{"compound": "AgAuO₂", "space_group": "P2₁/c", "system": "temperature: 300", "method": "self-consistent phonons (a learned potential corrected by r²SCAN, on DFT's structure as the potential relaxed it when warm)", "vibrational free energy at 300 K from SCPH with an r2SCAN-corrected potential [meV/atom]": 6.3, "S_vib (300 K, SCPH, r2SCAN-corrected MLIP) [J/(mol K)]": 114.0, "temperature above which the structure is dynamically stable by SCPH with a machine-learning potential corrected to r2SCAN [K]": 0.0}